We ran r2SCAN+rVV10 on KCaRhCl6 (P-31c) and found that its valence-band hole effective mass within the ab plane is 8.8 m_e and its m$_h$* along c is 5.4 m_e.
When FrCuO (Cmcm, #63) is calculated with r2SCAN+rVV10, the m$_h$* along c is 0.29 m_e, the hole effective mass along b is 6.4 m_e and the hole effective mass along [100] is 8.0 m_e.
We ran r²SCAN on Pb$_5$Zr$_2$Ti$_3$O$_{15}$ (Pmm2, #25) and found that its hole effective mass along b is 0.45 m_e, its hole effective mass along [100] is 0.57 m_e and its m$_h$* along c is 1.1 m_e.
We ran r2SCAN+U on BaNi$_3$V$_2$O$_8$(OH)$_2$ (R-3m, #166) and found that its valence-band hole effective mass within the ab plane is 5.0 m_e.
We ran r²SCAN on MnWN2 (Pbcm) and found that its hole effective mass along [100] is 1.1 m_e, its hole effective mass along b is 1.6 m_e and its m$_h$* along c is 1.8 m_e.
When EuLuAgTe$_3$ (Cmcm, #63) is calculated with r2SCAN+rVV10, the hole effective mass along [100] is 11 m_e and the m$_h$* along c is 44 m_e.
We ran r²SCAN on LiAgSb$_2$Se$_4$ (P2/m, #10) and found that its hole mass along an axis tilted 2° from [10−1] is 0.12 m_e, its hole mass along an axis tilted 2° from [101] is 0.69 m_e and its hole effective mass along b is 1.3 m_e.
When RhH2Cl6 (C2/c) is calculated with r2SCAN+rVV10, the m$_h$* along c is 2.5 m_e, the hole effective mass perpendicular to the bc plane is 20 m_e and the hole effective mass along b is 23 m_e.
When Sr$_2$AcPaO$_6$ (P2$_1$/c, #14) is calculated with r²SCAN, the hole effective mass at 4° from the a axis is 1.8 m_e, the hole effective mass along b is 2.0 m_e and the hole effective mass at 4 degrees from the direction perpendicular to the ab plane is 4.0 m_e.
We ran r²SCAN on Cs$_2$EuF$_5$ (C2/m, #12) and found that its hole effective mass along b is 27 m_e.
When Li2VSiO5 (P4/nmm) is calculated with r2SCAN+U, the valence-band hole effective mass within the ab plane is 47 m_e and the m$_h$* along c is 40 m_e.
We ran r2SCAN+rVV10 on Ag$_2$HgSiSe$_4$ (I-42m, #121) and found that its valence-band hole effective mass within the ab plane is 0.60 m_e and its m$_h$* along c is 25 m_e.